Calculated properties

## ZrTa(PO4)3 (space group R3c)
r2SCAN + spin-orbit coupling results
valence spin splitting: 0.00 meV
conduction spin splitting: 0.00 meV